Simulation summary

compound, space group, method, magnetic moment at the cerium sites with the 4f moments of praseodymium omitted [μ_B]
K3Ce2PrS6, #12, r2SCAN+rVV10, 0.99